Simulation summary

Compound & Space group & Theory & Result \\
\hline
La7Ni3 & P63mc & DFT-PBEsol & phonon-limited resistivity at 300 K along the best direction 217.54 μΩ cm; ratio of the highest to the lowest resistivity by direction 1.50; phonon-limited resistivity at 77 K by Ziman's formula 63.13 μΩ cm; rise of the phonon-limited resistivity with temperature at 300 K 0.340 % per K; Drude lifetime of the electrons at 300 K 4.9 fs; plasma energy in PBEsol 1.89 eV \\
Ti2InN MAX phase & - & DFT-r2SCAN & phonon-limited resistivity at 300 K along the best direction 32.80 μΩ cm \\